Simulation summary

[r2SCAN+rVV10 with HSE06 band edges] SiSeS [P2_1/c], S-site N: unpaired electrons (charge 0) = 1, unpaired electrons (charge -1) = 0.00
[r2SCAN with HSE06 band edges] SnMg2GeN4 [Pmn2_1], Sn-site Al (remark: further charges may be stable): unpaired electrons (charge 0) = 1, unpaired electrons (charge -1) = 0.00